crystal & symmetry & case & method & wavenumber below which vibrational modes carry 50% of the heat current [cm^-1] & wavenumber below which vibrational modes carry 90% of the heat current [cm^-1] \\
\hline
praseodymium pentaphosphide & P21/m & temp. 300 K & r2SCAN meta-GGA & 53 & 136 \\
AlAgTeSe & Cc & temp. 300 K & r2SCAN+rVV10 & 24 & 99 \\
SnSr4O6 & R-3c & temp. 300 K & r2SCAN meta-GGA & 60 & 195 \\
thulium pentaphosphide & P21/m & temp. 300 K & r2SCAN meta-GGA & 51 & 137 \\